According to vdW-DF3-opt2, K2N2Cl (space group C2/m) has a calculated bandgap energy of 0.00 eV.
According to DFT-r2SCAN, HfTa2N4H2 (space group P-3m1) (plane: (0 0 1), along: 1 0 0) has a (001)[100] ideal shear strength of 0.9 GPa and a shear strain at peak stress of 4 %.
At the DFT-r2SCAN level, Tc2MnBe16 (space group R3m) shows an E_f of -0.15 eV atom⁻¹.
According to r²SCAN+rVV10, the (010) facet of V2Te9 (space group C2/c) (terminated by 3 Te, with 2 Te beneath, from the bulk band edges) has an E_vac − E_CBM of 4.40 eV.
According to r²SCAN + SOC, YbAuSb (space group P63mc) (remark: The undoped crystal's own electrons and holes change the coefficient by 10 μV/K or more up to 10²¹ per cm³ at 300 K, up to 10²¹ at 600 K and up to 10²¹ at 900 K, and the second set's often at heavier doping and lower temperature too. Those values, of which some even have their sign reversed, hang on the overlap, and on giving electrons and holes the same relaxation time. r2SCAN can close a real gap) has an intrinsic a-axis conductivity per unit relaxation time (σ_a/τ) at room temperature of 43 ×10¹⁸ per Ω m s, an intrinsic a-axis conductivity per unit relaxation time (σ_a/τ) at T = 600 K of 69 ×10¹⁸ per Ω m s, an intrinsic a-axis conductivity per unit relaxation time (σ_a/τ) at T = 900 K of 110 ×10¹⁸ per Ω m s, a relaxation-time-normalized electrical conductivity of the undoped crystal parallel to the c axis at room temperature of 18 ×10¹⁸ per Ω m s, a relaxation-time-normalized electrical conductivity of the undoped crystal parallel to the c axis at 600 K of 26 ×10¹⁸ per Ω m s and a relaxation-time-normalized electrical conductivity of the undoped crystal parallel to the c axis at 900 K of 45 ×10¹⁸ per Ω m s.
According to DFT-r2SCAN, Ta5Ru3 (space group Cmmm) has a R at λ = 450 nm of 60 %, a R at λ = 550 nm of 62 %, a R at λ = 633 nm of 63 % and a R at λ = 650 nm of 63 %.
According to r²SCAN+rVV10, beta-beryllium iodide has a √⟨u_c²⟩ of Be at 298 K of 0.141 Å, a √⟨u_⊥c²⟩ of Be at 298 K of 0.140 Å, a √⟨u_c²⟩ of I at 298 K of 0.149 Å and a √⟨u_⊥c²⟩ of I at 298 K of 0.144 Å.
According to DFT (LDA), Y3CuGeSe7 (space group P63) has a calculated largest spacing between adjacent energy levels near the Fermi level of 1.143 eV and a calculated energy gap between occupied and unoccupied states of 1.143 eV.
According to DFT-r2SCAN, Ti4CoGa3 (space group Pmm2) has an E_f of -0.42 eV atom⁻¹.
At the DFT-HSE06 level, a complex of a Cr interstitial and a substitutional Al impurity (Cr_i–Al_Si) in silicon shows a transition level ε(+1/0) measured from the VBM of 0.27 eV and a transition level ε(+1/0) measured down from the CBM of 0.87 eV.
At the DFT-HSE06 level, Sr2InSn (space group P21/m) shows a calculated bandgap energy of 0.00 eV.
At the DFT-r2SCAN level, Hf2Rh5Pt (space group Pbam) shows a density of states at the Fermi level of 0.60 per eV per atom.
According to SG4, the (110) facet of ZnSnBi2 (space group I-42d) (4.6 Å film) has an E_vac − E_CBM of 3.94 eV.
At the r²SCAN+rVV10 level, DySBr (space group Pmmn) shows a density of states effective mass of holes of 1.3 m0, an effective valence band density of states (300 K) of 3.5e+19 cm⁻³ and an E(VB) − E(VB−1) of 0.05 eV.
According to DFT-r2SCAN, La2PdAuZn4 (space group Amm2) has an Au 5d electron count per atom (filled states) of 9.6, a centre of gravity of the occupied Au 5d states with respect to the Fermi energy of -5.20 eV, a Zn 3d electron count per atom (filled states) of 10 and a centre of gravity of the occupied Zn 3d states with respect to the Fermi energy of -7.37 eV.
According to r²SCAN+U, Fe6O7F5 (space group C2) has a volume of 10.9 A^3/atom.
According to DFT-r2SCAN, BeZn5SSe5 (space group Pm) (at 1.5 GPa) has a lowest zone-center optical phonon frequency (negative if imaginary) of 50.53 cm^-1, an average electronic part of the relative permittivity of 6.097 and a directionally averaged long-wavelength refractive index of 2.469.
According to DFT-r2SCAN, Zr4W3 (space group P6/mmm) has a Zr 4d electron count per atom (filled states) of 3.1, a centre of gravity of the occupied Zr 4d states with respect to the Fermi energy of -1.43 eV, a W 5d electron count per atom (filled states) of 5.0 and a centre of gravity of the occupied W 5d states with respect to the Fermi energy of -2.01 eV.
According to DFT-r2SCAN, CoNiCuGe2 (space group P3m1) has a shear elastic modulus of 56 GPa and a Young modulus of 149 GPa.
At the r²SCAN+rVV10 level, ε-indium monoselenide shows a √⟨u_c²⟩ of In at 298 K of 0.141 Å, a √⟨u_⊥c²⟩ of In at 298 K of 0.116 Å, a √⟨u_c²⟩ of Se at 298 K of 0.136 Å and a √⟨u_⊥c²⟩ of Se at 298 K of 0.110 Å.
According to vdW-DF-cx, the (100) surface of Ca6GaAl (space group I4/mmm) (7.9 Å film) (remark: doubtful) has a density of states within about 0.2 eV of the Fermi energy of 0.952 states/eV per atom.
At the DFT-PBEsol level, rutile-type iridium dioxide (+3% uniaxial strain along [001], other dimensions held) shows a density of states within about 0.2 eV of the Fermi energy of 0.489 states/eV per atom, a Drude plasma energy ħω_p averaged over directions of 3.827 eV, an ω_p (basal plane) of 4.081 eV, an ω_p ∥ c of 3.259 eV, a bulk resistivity × MFP, directional mean of 12.09 10⁻¹⁶ Ω m² and a basal-plane resistivity scaling figure of merit (ρ_0λ) of 11.05 10⁻¹⁶ Ω m².
According to PBEsol+DMFT, γ′-tetranickel nitride (-0.8% biaxial strain in the (001) plane) has a max. long-lived d moment (PM state) of 0.787 μ_B and a maximum instantaneous local moment of a d shell of 1.068 μ_B.
According to DFT-r2SCAN, Ti4CN (space group Imma) (remark: the magnetic order is undecided) has a largest atomic magnetic moment of 0.07 μ_B, a saturation magnetic polarisation J_s of 0.07 T, a magnitude of the spin polarisation P at the Fermi energy of 25 % and a magnetic energy difference ΔE = E_other − E_FM (lowest-energy other order) of 2 meV per magnetic atom.
At the r²SCAN+U level, Mg2Mn2Ta2O9 (space group P-3c1) shows an average phonon frequency of the Mg atoms of 314 cm^-1, an average phonon frequency of the Mn atoms of 189 cm^-1, an average phonon frequency of the Ta atoms of 181 cm^-1 and an average phonon frequency of the O atoms of 448 cm^-1.
According to Meep, on r²SCAN+U with the gap of HSE06, Mg4V2O9 (space group P-3c1) has a WGP extinction ratio at λ = 365 nm of 0.6 dB and a transmittance of the wire-grid polarizer at 365 nm of 96 %.
According to r²SCAN+rVV10, Ag2ZnSb (space group P4/nmm) has a theoretical density of 8.70 g/cm^3, an energy relative to the most stable decomposition products of 37 meV atom⁻¹, a cohesive energy (E_coh) of 2.70 eV atom⁻¹ and a DOS at E_F of 0.29 per eV per atom.
According to r²SCAN+rVV10, K3LaY2Te6 (space group C2/m) has a calculated bandgap energy of 1.71 eV.
According to r²SCAN+rVV10 with HSE06 band edges, Fm-3m ZrC(100) on Fm-3m LaP(100) (remark: this method failed a lab check: a barrier's change between two metals on one substrate) has an n-type barrier height of -0.22 eV and a p-type barrier height of 0.30 eV.
According to DFT-r2SCAN, Sr3Ag8In3 (space group Immm) has a shortest Ag–Ag bond length of 2.79 Å, a first-neighbor distance r(Ag–In) of 2.81 Å and a first-neighbor distance r(Sr–Ag) of 3.31 Å.
At the r²SCAN+U level, CaLaNiFeO6 (space group Pc) shows a relative change in magnetic moment per unit volumetric strain, (dM/M)/(dV/V) of 0.40 and an incompressibility K of 165 GPa.
According to DFT-HSE06, LaRuF6 (space group Fm-3m) has a calculated bandgap energy of 2.68 eV.